Simulation summary

In₄AsP₃ in P4̄3m, selenium-on-phosphorus substitution (Se_P) by HSE06 hybrid DFT (remark: further charges may be stable) => trap level E_t − E_v (0/+) 1.14 eV, trap depth E_c − E_t (0/+) 0.00 eV
La(CN₂)Cl in P2₁/m, sulfur-on-chlorine substitution (S_Cl) by HSE06 hybrid DFT => trap level E_t − E_v (0/+) 0.89 eV, trap depth E_c − E_t (0/+) 3.77 eV, trap level E_t − E_v (-/0) 1.03 eV, trap depth E_c − E_t (-/0) 3.63 eV
norsethite BaMg(CO₃)₂ in R3̄c, lithium-on-magnesium substitution (Li_Mg) by r²SCAN with HSE06 band edges (remark: further charges may be stable) => trap level E_t − E_v (-/0) 1.31 eV, trap depth E_c − E_t (-/0) 4.96 eV
wurtzite ZnTe in P6₃mc, copper-on-zinc substitution (Cu_Zn) by r²SCAN+rVV10 with HSE06 band edges => trap level E_t − E_v (-/0) 0.16 eV, trap depth E_c − E_t (-/0) 2.18 eV [measured: ZnTe (F-43m): defect level above the valence band = 148 meV (for Cu, acceptor)]
BaP₁₀ in Cmc2₁, oxygen-on-phosphorus substitution (O_P), site at 0 0.19 0.58, multiplicity 4, Wyckoff letter a by r²SCAN with HSE06 band edges => trap level E_t − E_v (-/+) 1.06 eV, trap depth E_c − E_t (-/+) 0.88 eV
GeSb4S7 in P21/m, Sb on Ge's site by HSE06 hybrid DFT (remark: further charges may be stable) => trap level E_t − E_v (-/+) 1.55 eV, trap depth E_c − E_t (-/+) 0.08 eV
CuAu-type CuInS₂, magnesium-on-indium substitution (Mg_In) by r²SCAN with HSE06 band edges => trap level E_t − E_v (-/0) 0.06 eV, trap depth E_c − E_t (-/0) 1.06 eV
Bi₂₅GaO₃₉ in P1, hydrogen interstitial (Hᵢ) by DD-RSH-CAM => trap level E_t − E_v (-/+) 3.50 eV, trap depth E_c − E_t (-/+) 0.54 eV
Y₂Se₃ in Fddd, lithium interstitial (Liᵢ) by HSE06 hybrid DFT => trap level E_t − E_v (0/+) 2.05 eV, trap depth E_c − E_t (0/+) 0.03 eV
ScInS3 in Cmc21, F on S's site, site 4a at 0 0.06 0.75 by HSE06 hybrid DFT => trap level E_t − E_v (-/+) 1.79 eV, trap depth E_c − E_t (-/+) 0.88 eV
BaZrO₃ in I4/mcm, barium monovacancy (V_Ba) by r²SCAN with HSE06 band edges => trap level E_t − E_v (+/2+) 0.32 eV, trap depth E_c − E_t (+/2+) 4.38 eV
Sb₄(P₂Se₆)₃ in P2₁/c, chlorine-on-selenium substitution (Cl_Se), site multiplicity 4, Wyckoff letter e, coordinates 0.16 0.65 0.11 by r²SCAN+rVV10 with HSE06 band edges (remark: further charges may be stable) => trap level E_t − E_v (-/+) 1.28 eV, trap depth E_c − E_t (-/+) 0.78 eV
La2MgPtO6 in P21/c, interstitial O by r²SCAN with HSE06 band edges (remark: further charges may be stable) => trap level E_t − E_v (2-/0) 2.19 eV, trap depth E_c − E_t (2-/0) 1.71 eV
baryte (BaSO₄), fluorine-on-oxygen substitution (F_O), multiplicity 4, Wyckoff letter c, fractional position 0.19, 0.25, 0.55 by HSE06 hybrid DFT => trap level E_t − E_v (-/+) 3.50 eV, trap depth E_c − E_t (-/+) 4.62 eV
antiperovskite Ca₃BiN in Pm3̄m, tellurium-on-bismuth substitution (Te_Bi) by r²SCAN with HSE06 band edges => trap level E_t − E_v (0/+) 1.04 eV, trap depth E_c − E_t (0/+) 0.01 eV
Ga4As3P in P-43m, interstitial H by DD-RSH-CAM => trap level E_t − E_v (-/+) 1.15 eV, trap depth E_c − E_t (-/+) 0.66 eV
skutterudite CoAs₃ in Im3̄, selenium-on-arsenic substitution (Se_As) by r²SCAN with HSE06 band edges (remark: further charges may be stable) => trap level E_t − E_v (0/+) 0.59 eV, trap depth E_c − E_t (0/+) 0.02 eV
Cu₂Al₂Te₃Se in C2, copper monovacancy (V_Cu) by r²SCAN+rVV10 with HSE06 band edges => trap level E_t − E_v (-/0) 0.06 eV, trap depth E_c − E_t (-/0) 1.99 eV
MgGe2O5 in P-1, Cl on O's site, site 2i at 0.31 0.36 0.62 by HSE06 hybrid DFT (remark: further charges may be stable) => trap level E_t − E_v (-/+) 4.54 eV, trap depth E_c − E_t (-/+) 0.12 eV
Ba₁₃Sn₈Si₆As₂₂ in I4̄2m, tin monovacancy (V_Sn) by DD-RSH-CAM => trap level E_t − E_v (+/2+) 0.28 eV, trap depth E_c − E_t (+/2+) 0.89 eV, trap level E_t − E_v (0/+) 0.30 eV, trap depth E_c − E_t (0/+) 0.87 eV, trap level E_t − E_v (2-/0) 0.76 eV, trap depth E_c − E_t (2-/0) 0.42 eV
Rb2Li14Pb3O14 in Immm, O vacancy, site 8m at 0.29 0 0.25 by HSE06 hybrid DFT (remark: further charges may be stable) => trap level E_t − E_v (+/2+) 1.79 eV, trap depth E_c − E_t (+/2+) 1.63 eV, trap level E_t − E_v (0/+) 1.91 eV, trap depth E_c − E_t (0/+) 1.51 eV
Cd₃SiO₅ in P4/nmm, silicon interstitial (Siᵢ) by r²SCAN with HSE06 band edges (remark: further charges may be stable) => trap level E_t − E_v (+/2+) 2.45 eV, trap depth E_c − E_t (+/2+) 0.07 eV, trap level E_t − E_v (0/+) 2.50 eV, trap depth E_c − E_t (0/+) 0.02 eV
α-V2O5 in Pmmn, interstitial Li by r²SCAN+rVV10 with HSE06 band edges (remark: further charges may be stable) => trap level E_t − E_v (0/+) 2.85 eV, trap depth E_c − E_t (0/+) 0.41 eV
ZnMo₂O₇ in P2₁, hydrogen interstitial (Hᵢ) by HSE06 hybrid DFT => trap level E_t − E_v (0/+) 3.39 eV, trap depth E_c − E_t (0/+) 1.46 eV
sinoite (Si₂N₂O), carbon–aluminum defect pair (C_N–Al_Si) by r2SCAN meta-GGA => trap level E_t − E_v (-/0) 0.63 eV, trap level E_t − E_v (2-/-) 3.18 eV
Sr₂ZrO₄ in Pbam, zirconium interstitial (Zrᵢ) by HSE06 hybrid DFT (remark: further charges may be stable) => trap level E_t − E_v (2+/3+) 3.11 eV, trap depth E_c − E_t (2+/3+) 2.00 eV, trap level E_t − E_v (+/2+) 3.91 eV, trap depth E_c − E_t (+/2+) 1.20 eV
Ti₂SnO₆ in P3̄1m, aluminum-on-titanium substitution (Al_Ti) by HSE06 hybrid DFT (remark: further charges may be stable) => trap level E_t − E_v (-/0) 0.72 eV, trap depth E_c − E_t (-/0) 2.75 eV
InAlSb₂ in R3m, magnesium-on-indium substitution (Mg_In) by HSE06 hybrid DFT => trap level E_t − E_v (-/0) 0.03 eV, trap depth E_c − E_t (-/0) 1.13 eV
Ba3In2O6 in I4/mmm, N on O's site, site 8g at 0 0.5 0.08 by r²SCAN with HSE06 band edges => trap level E_t − E_v (0/+) 0.59 eV, trap depth E_c − E_t (0/+) 1.50 eV, trap level E_t − E_v (-/0) 1.94 eV, trap depth E_c − E_t (-/0) 0.16 eV
Ag₂ZnIn₂S₅ in Cm, sulfur monovacancy (V_S), site at 0.71 0 0.47, multiplicity 2, Wyckoff letter a by r²SCAN with HSE06 band edges => trap level E_t − E_v (0/2+) 0.06 eV, trap depth E_c − E_t (0/2+) 1.18 eV, trap level E_t − E_v (-/0) 1.14 eV, trap depth E_c − E_t (-/0) 0.10 eV
Ge5Si11 in P1, Ge vacancy, site 1a at 0.49 0.43 0.69 by r²SCAN with HSE06 band edges => trap level E_t − E_v (0/+) 0.17 eV, trap depth E_c − E_t (0/+) 0.91 eV, trap level E_t − E_v (-/0) 0.81 eV, trap depth E_c − E_t (-/0) 0.26 eV
Bi₄V₂O₁₁ in P1̄, antisite vanadium on the bismuth sublattice, lattice site 2i, frac. coords [0.26, 0.09, 0.35] by DD-RSH-CAM (remark: further charges may be stable) => trap level E_t − E_v (+/2+) 1.87 eV, trap depth E_c − E_t (+/2+) 2.18 eV